Simulation summary

[DFT-r2SCAN] cubic PrEuRuH6 (F-43m): conventional cell volume (36 atoms) = 407.9 Å³
[rev-vdW-DF2] rhombohedral GeBr3 (R-3): volume of the conventional unit cell (hexagonal axes) = 837.7 Å³, number of atoms in the cell = 24, volume per atom = 34.90 Å³
[DFT-r2SCAN] BaSr3Zn2 (C2/m): unit cell volume = 1023 Å³, number of atoms in the cell = 24
[optB86b-vdW] tetragonal BaCoRhGe2 (I-4m2): unit cell volume (10 atoms) = 201.0 Å³
[DFT-PBEsol] tetragonal KBaAgVSe4 (I-4): unit cell volume (16 atoms) = 447.2 Å³
[SevenNet-l3i5 (machine-learned potential)] orthorhombic CaBaZr2O6 (Amm2): unit cell volume = 297.4 Å³, number of formula units Z = 2
[DFT-r2SCAN] tetragonal Pt4Pd4Zn (I4/mmm): unit-cell volume = 269.0 Å³, number of atoms in the cell = 18, volume per atom = 14.94 Å³
[DFT-HSE06] tetragonal SrCa3Rh4Sn4 (I4mm): volume of the conventional unit cell = 572.7 Å³, number of atoms in the cell = 24